Calculated properties

Formula & Space group & Theory & E$_{ads}$(N) from RPBE [eV] \\
\hline
Sc$_{6}$Se$_{5}$ & C2/m, no. 12 & RPBE & -2.72 \\
(011)-oriented Ca$_{2}$ZnGa surface & Pmc2$_{1}$, no. 26 & RPBE & -0.79 \\